DFT results

compound	space group	system	theory	remark	calculated band gap [eV]	measured
S<sub>4</sub>TbTm	Cm	-	r2SCAN	4f levels left out	2.18	-
AuOSeY	P4/nmm	-	r2SCAN	-	0.78	-
NiS<sub>6</sub>Ti<sub>3</sub>	R-3	uniaxial strain ε = +1.5% along [1-100]	r2SCAN	-	0.00	unstrained Ni0.3333TiS2 (alloy): band gap 0 eV (a metal, no gap)
As<sub>4</sub>Ge<sub>2</sub>Sr<sub>3</sub>	P2<sub>1</sub>/c	-	DD-r2SCANH with spin-orbit coupling	-	1.48	-
ordered InAs<sub>0.5</sub>P<sub>0.5</sub>	P-4m2	-	B3LYP	-	0.66	-
Na<sub>6</sub>O<sub>6</sub>W	R-3	-	HSE06	-	4.49	-
BN	R3m	-	PBE0+SOC	-	7.34	BN (hexagonal, P63/mmc): band gap 6.5 eV (approximate value)
IrLaPdSb<sub>2</sub>	P4/nmm	-	HSE06	-	0.00	-
CaO<sub>8</sub>P<sub>2</sub>Sn	C2/m	-	HSE06	-	5.53	-
BaMnO<sub>2</sub>	I-42d	-	HSE06	-	2.94	-
Ni<sub>5</sub>S<sub>2</sub>Si	I4/mmm	-	HSE06	-	0.00	-
Ba3Mg2Bi4	C2/m	-	r2SCAN+rVV10	-	0.00	-
CaBi2S2F4	I4/mmm	-	HSE06	-	2.83	-
TaV2Ga2	P4/mbm	-	r2SCAN	-	0.00	-
Ag<sub>2</sub>CdCl<sub>5</sub>	Cmcm	-	HSE06	-	0.00	-
Au<sub>4</sub>CaMg<sub>3</sub>	P4/mmm	-	HISS+SOC	-	0.00	-